{"compound": "GeS2", "space_group": "I-42d", "system": "+1.2% uniaxial strain along [110]", "method": "MACE-MPA-0 (machine-learned potential)", "lowest zone-center optical phonon frequency (negative if imaginary) [1/cm]": 83.96}
{"compound": "BaPdAs2", "space_group": "Cmcm", "method": "SevenNet-l3i5 (machine-learned potential)", "lowest zone-center optical phonon frequency (negative if imaginary) [1/cm]": 45.51}
{"compound": "TaMoCo10", "space_group": "R-3", "method": "EAM (force field)", "lowest zone-center optical phonon frequency (negative if imaginary) [1/cm]": 72.83}
{"compound": "BaCdO2", "space_group": "R-3m", "method": "PET-OMAD-S (machine-learned potential)", "lowest zone-center optical phonon frequency (negative if imaginary) [1/cm]": 78.68}
{"compound": "GaAl3N3As", "space_group": "Cm", "method": "SevenNet-0 (machine-learned potential)", "lowest zone-center optical phonon frequency (negative if imaginary) [1/cm]": 94.32}
{"compound": "ScBiO2I2", "space_group": "P4mm", "method": "HSE06+D3(BJ)", "lowest zone-center optical phonon frequency (negative if imaginary) [1/cm]": 34.97}
{"compound": "CdHg3STe3", "space_group": "Amm2", "system": "biaxial ε∥ = +1.6%, (001) plane", "method": "r2SCAN meta-GGA", "lowest zone-center optical phonon frequency (negative if imaginary) [1/cm]": 14.83}
{"compound": "Al5P4Sb", "space_group": "I-4m2", "method": "GFN1-xTB (tight binding)", "lowest zone-center optical phonon frequency (negative if imaginary) [1/cm]": 22.18}
{"compound": "HfTaCu", "space_group": "P4/mmm", "method": "DFT (PBEsol)", "lowest zone-center optical phonon frequency (negative if imaginary) [1/cm]": 67.67}
{"compound": "Sn4Ge7Si", "space_group": "P3m1", "system": "biaxial ε∥ = -2%, (0001) plane", "method": "DFT (PBEsol)", "lowest zone-center optical phonon frequency (negative if imaginary) [1/cm]": 24.50}
{"compound": "Rb2LaReN4", "space_group": "I-4", "method": "DFT (PBEsol)", "lowest zone-center optical phonon frequency (negative if imaginary) [1/cm]": -33.07}
{"compound": "CuInSe2 (copper indium diselenide)", "space_group": "P3m1", "method": "N12", "lowest zone-center optical phonon frequency (negative if imaginary) [1/cm]": 22.92}
{"compound": "β-nickel monoaluminide", "system": "uniaxially strained by -1% along [110]", "method": "optB88-vdW", "lowest zone-center optical phonon frequency (negative if imaginary) [1/cm]": 277.6}
{"compound": "WS2 (tungsten disulfide)", "system": "nanosheet, biaxially strained in plane by +0.5%", "method": "PET-OMat-S (machine-learned potential)", "lowest zone-center optical phonon frequency (negative if imaginary) [1/cm]": 286.9}
{"compound": "SrCu2Sn2", "space_group": "C2/m", "method": "HSE06 hybrid DFT", "lowest zone-center optical phonon frequency (negative if imaginary) [1/cm]": 92.99}
{"compound": "Co2NiSi2", "space_group": "R3m", "method": "DFT (PBEsol)", "lowest zone-center optical phonon frequency (negative if imaginary) [1/cm]": 185.6}
{"compound": "KNa2VO4", "space_group": "I-42m", "system": "pressure: 5 GPa", "method": "r2SCAN meta-GGA", "lowest zone-center optical phonon frequency (negative if imaginary) [1/cm]": 146.4}
{"compound": "Mg2SeTe", "space_group": "P4/mmm", "system": "+1.12% shear strain between [100] and [001]", "method": "DFT (PBEsol)", "lowest zone-center optical phonon frequency (negative if imaginary) [1/cm]": 37.98}
{"compound": "Y3RuNi2", "space_group": "P4/mmm", "method": "HSE06 hybrid DFT", "lowest zone-center optical phonon frequency (negative if imaginary) [1/cm]": 59.40}
{"compound": "CrZnAl2", "space_group": "I-4m2", "method": "HSE06 hybrid DFT", "remark": "doubtful: a missing or small moment may come from starting with too little spin, or none", "lowest zone-center optical phonon frequency (negative if imaginary) [1/cm]": 188.3}
{"compound": "Ba3Ti2S6", "space_group": "I4/mmm", "system": "biaxial ε∥ = -0.5%, (001) plane", "method": "MACE-MPA-0 (machine-learned potential)", "lowest zone-center optical phonon frequency (negative if imaginary) [1/cm]": 43.51}
{"compound": "ScSnTe", "space_group": "P4/nmm", "system": "biaxial ε∥ = +1%, (001) plane", "method": "SevenNet-0 (machine-learned potential)", "lowest zone-center optical phonon frequency (negative if imaginary) [1/cm]": 13.54}
{"compound": "SrAs3 (strontium triarsenide)", "space_group": "C2/m", "method": "r2SCAN meta-GGA", "lowest zone-center optical phonon frequency (negative if imaginary) [1/cm]": 49.33}
{"compound": "Ga7AlS8", "space_group": "P3m1", "method": "rVV10", "lowest zone-center optical phonon frequency (negative if imaginary) [1/cm]": 15.35}
{"compound": "CuAsS", "space_group": "P-3m1", "method": "PET-OMat-S (machine-learned potential)", "lowest zone-center optical phonon frequency (negative if imaginary) [1/cm]": 61.32}
{"compound": "In4GeO8", "space_group": "C2/m", "method": "MACE-MPA-0 (machine-learned potential)", "lowest zone-center optical phonon frequency (negative if imaginary) [1/cm]": -49.70}
{"compound": "Rb5CuO2Te", "space_group": "P4/mmm", "method": "DFT (PBEsol)", "lowest zone-center optical phonon frequency (negative if imaginary) [1/cm]": 44.79}
{"compound": "3R-niobium diselenide", "system": "uniaxially strained by -0.5% along [11-20]", "method": "GFN1-xTB (tight binding)", "remark": "doubtful: it relaxed to a cell whose proportions differ from the given one's by over 8%", "lowest zone-center optical phonon frequency (negative if imaginary) [1/cm]": 94.70}
{"compound": "BaSrZnAg", "space_group": "F-43m", "method": "HSE06 hybrid DFT", "lowest zone-center optical phonon frequency (negative if imaginary) [1/cm]": 50.30}
{"compound": "Al2PAs", "space_group": "P3m1", "method": "HSE06 hybrid DFT", "lowest zone-center optical phonon frequency (negative if imaginary) [1/cm]": 50.62}
{"compound": "WC-type zirconium monosulfide", "system": "+2% biaxial strain parallel to (10-10), zero out-of-plane strain", "method": "r2SCAN meta-GGA", "lowest zone-center optical phonon frequency (negative if imaginary) [1/cm]": 273.3}
{"compound": "NiAs-type magnesium telluride", "space_group": "P63/mmc", "system": "biaxial ε∥ = +1.5%, (0001) plane", "method": "r2SCAN+D3(BJ)-ATM", "lowest zone-center optical phonon frequency (negative if imaginary) [1/cm]": 93.98, "mean electronic dielectric constant ε∞": 7.608, "directionally averaged long-wavelength refractive index": 2.758, "birefringence (ne − no)": -0.004}